First-principles data

Crystal; Symmetry; Method; Weiss temperature [K]
Li6Gd(BO3)3; P21/c; DFT-r2SCAN; -1.8
ZnPdF4; C2/c; DFT-r2SCAN; 9.0